According to r2SCANh, Mg4TeSe3 (space group R-3m) has an E_f of -1.36 eV atom⁻¹.

According to r2SCAN, Mg8PdGa2 (space group C2/m) has a density of electronic states at ε_F of 0.29 per eV per atom.